We ran r²SCAN, without spin-orbit coupling, averaged at 300 K, over all directions on ordered AgIn<sub>0.5</sub>Ga<sub>0.5</sub>TeSe (space group C2, monoclinic) and found that its mean hole effective mass m<sub>h</sub>* is 0.71 m_0.